DFT-PBEsol run on ordered Mg₀.₈Zn₀.₂Te (space group #119) finished: hole effective mass (harmonic mean over directions) = 0.383 m_0, G_H = 13.29 GPa, E_VRH = 35.77 GPa, elastic tensor component C11 = 60.96 GPa, elastic tensor component C12 = 21.70 GPa